Calculated properties

PBE+D3(BJ) run on TiWS₃Se in No. 156 finished: cell volume V = 110.4 Å³, number of formula units Z = 1
MACE-MPA-0+D3(BJ) (machine-learned potential) run on strontium zirconium tin oxide Sr₂ZrSnO₆ in No. 83 finished: cell volume V = 138.2 Å³, number of atoms in the cell = 10, volume per atom = 13.82 Å³
BEEF-vdW run on LiCa3OsO6 in R-3c finished: volume of the conventional unit cell (hexagonal axes) = 831.6 Å³, number of formula units Z = 6
HSE06 run on Ga2AlAsSe3 in Cm finished: unit cell volume (Z = 2) = 346.7 Å³
rVV10 run on Ge₂Si₃C₃ in No. 6 finished: volume of the conventional unit cell (8 atoms) = 109.3 Å³, volume per atom = 13.66 Å³
PBEsol run on CaTc2Si2 in I4/mmm finished: unit-cell volume (10 atoms) = 169.4 Å³
r2SCAN run on potassium chromium chloride K₂CrCl₄ in No. 139 finished: unit cell volume (14 atoms) = 379.0 Å³
r2SCAN run on Zn₄TeSe₃ in No. 215 finished: cell volume V = 193.2 Å³, number of formula units Z = 1, volume per atom = 24.15 Å³